AuNb2Ta (P4/nmm); DFT-PBEsol; total magnetic moment per atom: 0.00 μB per atom
AlCl6LiRb2 (Fm-3m); DFT-HSE06; calculated smallest direct band-gap energy Eg,dir: 5.50 eV; calculated band gap including spin-orbit coupling: 5.48 eV
Br9TaTe (P2_1/m); r2SCAN+rVV10; formation energy: -0.75 eV per atom
As2K2Pt (Cmcm); r2SCAN+SOC; formation energy: -0.61 eV per atom
GeMnRb2S4 (Fddd); r2SCAN+rVV10; Curie-Weiss temperature θCW: -47 K
BaNb4O6 (P4/mmm), dilute solid solution of tellurium; DFT-r2SCAN (remark: it replaces O; with a chemical potential of -4.53 eV for the replaced atom); enthalpy of dissolution of the solute from its elemental form: 3.80 eV
IrPdTe3 (Cmc2_1); DFT-HSE06; N(E) within ~0.2 eV of EF: 0.440 states/eV per atom
La2S3 (lanthanum(III) sulfide) (Pnma); HSE06+SOC; intrinsic thermopower at 900 K with a scattering rate proportional to the density of states: -931 μV/K
CoO24P6Sn2V3 (P1); r2SCAN+U; valence band edge splitting ΔEv between spin channels: 0.29 eV; energy separation between the spin-up and spin-down conduction band minima: 0.83 eV
SnF4 (tin tetrafluoride) (I4_1/amd); DFT-r2SCAN; K0: 82 GPa
Sr2LaTa3O11 (Immm), electrons; HSE06+SOC; peak relaxation-time-normalized power factor at room temperature: 8.5 ×10¹⁰ W/(m K² s); peak relaxation-time-normalized power factor at 600 K: 21 ×10¹⁰ W/(m K² s); peak relaxation-time-normalized power factor at 900 K: 33 ×10¹⁰ W/(m K² s)
CaP2Zn2(10-11) slab (P-3m1), terminated by Zn over P, from the bulk band edges; DFT-r2SCAN; surface electron affinity χ: 2.82 eV
GaMnNd3S7 (P6_3); r2SCAN and HSE06; maximum longitudinal piezoelectric coefficient e33*: 1.61 C/m²; maximum longitudinal piezoelectric strain constant: 42.0 pC/N; largest shear component of the piezoelectric strain tensor: 44.1 pC/N; magnitude of dh: 12.5 pC/N; piezoelectric voltage constant g33 maximized over crystal orientation: 177 mV m/N; max. thickness-mode k²: 17.8 %
Cs3F5Mg (I4/mcm); DFT-r2SCAN; total magnetic moment per atom: 0.00 μB per atom
Ni15O28 (P-1); r2SCAN+U; effective mass of electrons at an angle of 5° to the normal of the (100) plane: 1.9 m0; electron effective mass at 26° from the b axis: 2.2 m0; conduction-band effective mass at 26° from the normal to the (001) plane: 3.9 m0
FePS (P2_1/c), P-site vacancy; r2SCAN with HSE06 band edges (remark: further charges may be stable); zero-phonon line (ZPL) for hole capture at q = -1: 0.67 eV; relaxation energy for hole capture in charge state -1: 0.12 eV; mean phonon energy of the q → q + 1 hole-capture transition with q = -1: 46 meV; lower bound on the Huang–Rhys factor S for hole capture in charge state -1: 2.6; classical barrier ΔEb for non-radiative hole capture in the -1 charge state: 0.62 eV; photoluminescence peak energy for radiative recombination of a valence-band hole with the defect in charge state -1: 0.55 eV